| compound | symmetry | functional | result |
|---|---|---|---|
| Mg2Y3Tl | P-3m1 | WC | cell volume V (6 atoms) 157.7 Å³ |
| tetragonal CaScSe2 | P4/mmm, tetragonal | optB88-vdW | volume of the unit cell 92.31 Å³; number of formula units Z 1 |